Boltzmann equation in r²SCAN run on Rb2Te2 (P-62m) finished: mean relative phonon linewidth at 300 K (BTE, r2SCAN) = 8.94 %
Boltzmann equation in r²SCAN run on BiNaO2 (C2/c, #15) finished: mean relative phonon linewidth at 300 K (BTE, r2SCAN) = 10.27 %
Boltzmann equation in r²SCAN run on KSH (P21/m) finished: mean relative phonon linewidth at 300 K (BTE, r2SCAN) = 44.59 %